SnGeSi₂O₈ (C2) by SevenNet-0 (machine-learned potential) → volume of the unit cell 391.6 Å³, number of formula units Z 2, volume per atom 16.32 Å³
Sn₃GeSi₂N₈ (Pm) by PBE → unit cell volume 196.2 Å³, number of formula units Z 1
CsCl-type MgPr by r²SCAN → unit-cell volume 60.28 Å³, number of atoms in the cell 2, volume per atom 30.14 Å³
Pb₄InLaNaK (P4/mmm) by r²SCAN → conventional cell volume (Z = 1) 244.4 Å³
fcc Ar (Fm3̄m) by vdW-DF3-opt2 → volume of the conventional unit cell (4 atoms) 142.3 Å³
Ga₄Sb₃N (Pm3̄m) by r²SCAN → unit-cell volume (Z = 1) 167.3 Å³, volume per atom 20.92 Å³
GaV₄Si (P4/mmm) by LDA → volume of the unit cell 76.41 Å³, number of atoms in the cell 6, volume per atom 12.74 Å³
Al₂GaSc₂N₅ (Imm2) by LDA → unit cell volume 235.4 Å³, number of atoms in the cell 20
SrCO₃ (Cmcm) by r²SCAN → unit cell volume (Z = 4) 342.8 Å³
CoZr₃Si₃ (C2/m) by r²SCAN → unit-cell volume (Z = 4) 461.2 Å³
W (Im3̄m) by SG4 → cell volume V 31.49 Å³, number of atoms in the cell 2, volume per atom 15.75 Å³
AlMoNb₂ (Fm3̄m) by MS1 → unit cell volume 267.2 Å³, number of atoms in the cell 16
Na2BiInTe4 (P2/m) by PBEsol → volume of the unit cell (Z = 1) 247.1 Å³
RuMoVTa (F4̄3m) by LDA → unit cell volume 230.3 Å³, number of atoms in the cell 16
PbCu₂PAs (P4mm) by PBE → cell volume V 106.9 Å³, number of formula units Z 1
ZrNaRbF₆ (P4/nmm) by PBEsol → unit cell volume 324.5 Å³, number of formula units Z 2